Within DFT-r2SCAN, intermetallic CoPd5 [C2/m] is found to have a modulus of rigidity (G) of 63 GPa and a Young's modulus of 170 GPa.

intermetallic Sr6IrPt [Amm2] was studied in r2SCAN+rVV10, where its modulus of rigidity (G) equals 13.0 GPa, its Young's modulus equals 32.9 GPa, its lateral contraction ratio ν equals 0.26, its theoretical density equals 5.18 g/cm^3, its bulk modulus B equals 22.0 GPa and its elastic anisotropy (universal index) equals 0.45.

the hafnium titanium carbide HfTi5C4 [C2/m] was studied in DFT-r2SCAN, where its modulus of rigidity (G) equals 115 GPa, its Young's modulus equals 285 GPa, its lateral contraction ratio ν equals 0.24, its theoretical density equals 6.10 g/cm^3, its bulk modulus B equals 179 GPa and its elastic anisotropy (universal index) equals 0.34.

the calcium titanium niobium nitride Ca3TiNb3N8 [R-3m] was studied in DFT-r2SCAN, where its modulus of rigidity (G) equals 134 GPa, its Young's modulus equals 324 GPa, its lateral contraction ratio ν equals 0.21, its theoretical density equals 4.95 g/cm^3, its bulk modulus B equals 184 GPa and its elastic anisotropy (universal index) equals 0.24.